Compound & Space group & Method & Remark & Result \\
\hline
Cr$_4$AgZnTe$_4$Se$_4$ & Imm2 & PET-OMat-S (machine-learned potential) & - & cell volume V 675.1 Å³; number of atoms in the cell 28; volume per atom 24.11 Å³ \\
Hf$_5$Pb & Cmmm & DFT-HSE06 & - & conventional cell volume (12 atoms) 272.3 Å³ \\
W$_2$MoO$_6$ & P$\bar{3}$1m & DFT-r2SCAN & - & unit cell volume (9 atoms) 97.09 Å³; volume per atom 10.79 Å³ \\
YMn2Ge2 & I4/mmm, #139 & r2SCAN+rVV10 & - & unit cell volume 178.4 Å³; number of atoms in the cell 10; volume per atom 17.84 Å³ \\
NiIrSn$_8$ & C222 & DFT-r2SCAN & - & cell volume V 458.5 Å³; number of atoms in the cell 20 \\
BaInP & Pnma & DFT-r2SCAN & - & unit cell volume (12 atoms) 364.9 Å³ \\
Sr$_3$CdIn$_2$Al$_6$Sb$_3$ & P31m & PET-OMAD-S (machine-learned potential) & - & volume of the unit cell (Z = 1) 409.0 Å³ \\
ZrTl2Ga & Fmmm & HSE12s & - & conventional cell volume (Z = 4) 347.9 Å³ \\
BAl$_3$P$_2$As$_2$ & Cmm2 & DFT-r2SCAN & - & unit cell volume 307.5 Å³; number of formula units Z 2 \\
InRhS$_3$ & R3c & r2SCAN+rVV10 & - & cell volume (hexagonal axes, Z = 6) 561.6 Å³; volume per atom 18.72 Å³ \\
tetragonal SrRuO$_3$ & I4/mcm & DFT-PBE & doubtful & conventional cell volume (Z = 4) 249.4 Å³ \\
ZnAu2Sn & Fm-3m & HISS+SOC & - & cell volume V (Z = 4) 297.3 Å³; volume per atom 18.58 Å³ \\